First-principles data

r2SCAN with independent particles and G0W0's gap predicts that orthorhombic lutetium orthoaluminate (LuAlO$_3$) (space group Pnma) (gap: G0W0, wavelength: 589, thickness: 500) has a spread of the absorption onset energy E$_{onset}$ between polarisations of 0.04 eV, an α at λ = 589 nm of 0.00 per μm, an independent-particle electronic dielectric constant of 3.50 and an Abbe no. of 78.7.